Calculated properties

With DFT (r2SCAN), we obtain for CaBe2Ge2-type LaNi2As2 a mean phonon frequency (La) of 111 cm-1, a mean phonon frequency (Ni) of 152 cm-1 and a mean phonon frequency (As) of 172 cm-1.
With r2SCAN+rVV10, we obtain for NH4LuCl4 (C2/c, monoclinic) a field gradient Vzz (N) of -0.62 ×10²¹ V/m², a field gradient's asymmetry (N) of 0.57, a quadrupole coupling size (N) of 0.304 MHz, a highest NQR line (N) of 0.272 MHz, a field gradient Vzz (Lu) of 8.76 ×10²¹ V/m² and a field gradient's asymmetry (Lu) of 0.68.
With DFT (r2SCAN), we obtain for Sc4AsTe2Se (P2/m, monoclinic) an elastic constant (C11) of 135 GPa, an elastic constant (C12) of 40.9 GPa, an elastic constant (C13) of 51.3 GPa, an elastic constant (C22) of 137 GPa, an elastic constant (C23) of 52.3 GPa and an elastic constant (C33) of 128 GPa.
Calculations on Na2ThSb2 (P-3m1) (+0.75% shear strain between [1-100] and [11-20]) with HISS (remark: doubtful: the k-points may have missed a band edge, or a crossing of bands) yield a theoretical smallest direct gap of 1.730 eV.
With hybrid DFT (HSE06), we obtain for Ti in an interstitial position in non-crystalline LaAlO3 (remark: this method failed its lab check; a learned potential made the glass) a standard deviation over sites of the transition level above valence band (+3/0) of 0.09 eV.
With r2SCAN+rVV10, we obtain for Ca8As5At (I-4, tetragonal) a nearest neighbours (Ca–As) of 2.89 Å and a nearest neighbours (Ca–At) of 3.22 Å.
Calculations on CoSF (P2/m, monoclinic) with DFT (r2SCAN) yield a rms displacement along one axis at 0 K (Co) of 0.042 Å, a rms displacement along one axis at 0 K (S) of 0.045 Å and a rms displacement along one axis at 0 K (F) of 0.062 Å.
With DFT (r2SCAN), we obtain for HfZrPt2Cu2In2 (P-4m2, tetragonal) a mean Bader charge (Hf) of 1.71 e, a mean Bader charge (Zr) of 1.66 e, a mean Bader charge (Pt) of -1.69 e, a mean Bader charge (Cu) of -0.36 e and a mean Bader charge (In) of 0.36 e.
With DFT (r2SCAN), we obtain for Ti2PtZn (I4/mmm, tetragonal) an interband ε2 (3 eV) of 13 and an interband ε2 (5 eV) of 8.9.
With DFT (r2SCAN), we obtain for LaCu3Se3 (R-3, rhombohedral) a shear modulus of 18.3 GPa, a Young's modulus of 50.1 GPa, a Poisson ratio of 0.37, a density of 6.34 g/cm³, a hydrostatic bulk modulus of 64.2 GPa and a universal anisotropy index of 5.3.
With r2SCAN + spin-orbit coupling, we obtain for electron transport in wurtzite-derived Mg2PN3 a highest power factor over relaxation time (300 K) of 11 ×10¹⁰ W/(m K² s), a highest power factor over relaxation time (600 K) of 37 ×10¹⁰ W/(m K² s) and a highest power factor over relaxation time (900 K) of 65 ×10¹⁰ W/(m K² s).
Calculations on Ba3InB9O18 (P63/m, hexagonal) with DFT (r2SCAN) yield a bulk modulus of 63 GPa.
With r2SCAN+rVV10, we obtain for BaSrMgS3 (Pnma, orthorhombic) (T = 600 K) a lattice thermal conductivity of 1.2 W/(m K), an isotopically pure lattice thermal conductivity of 1.2 W/(m K), a lattice thermal conductivity in 100 nm grains of 1.0 W/(m K), a lattice thermal diffusivity of 0.78 mm²/s, an isochoric heat capacity of 1.57 MJ/(m³ K) and a heat capacity weighted anharmonic linewidth percent of frequency of 4.4.
Calculations on K2NaLaF6 (I4/m, tetragonal) (under biaxial strain of +1.5% in the (001) plane, other dimensions fixed) with hybrid DFT (HSE06) yield a mean electron mass of 0.57 m_e.
With r2SCAN+U, we obtain for GaCrF6 (R-3, rhombohedral) an electrons per atom (filled shells, Ga 4s) of 0.4, a band centre from the valence band top (filled shells, Ga 4s) of -7.29 eV, an electrons per atom (filled shells, Ga 4p) of 0.5, a band centre from the valence band top (filled shells, Ga 4p) of -5.18 eV, an electrons per atom (filled shells, Cr 3d) of 3.8 and a band centre from the valence band top (filled shells, Cr 3d) of -1.99 eV.
With r2SCAN+rVV10, we obtain for K2U2PuTe6 (C2/m, monoclinic) a magnetisation of 0.27 T and a spin polarisation at Fermi level of 100 %.